amorphous indium tin zirconium oxide (Sn/(In+Sn+Zr) = 0.31, Zr/(In+Sn+Zr) = 0.15) by r²SCAN+rVV10 (remark: a learned potential made the glass) → average Z*(In) 3.34 e, average Z*(O) -2.20 e, average Z*(Sn) 4.08 e, average Z*(Zr) 4.97 e
indium gallium aluminum nitride In3GaAl2N6 (space group P3m1, trigonal), +2.4% biaxial (0001) strain at constant perpendicular cell length by HSE06 → lowest zone-center optical phonon frequency (negative if imaginary) 59.98 cm-1